{"formula": "ZnGa2SnN4", "sg": "I-4", "xc": "HSE06 with spin-orbit coupling where it matters, averaged at 300 K, over all directions", "average effective mass of holes with the HSE06 hybrid functional [m_e]": 0.94}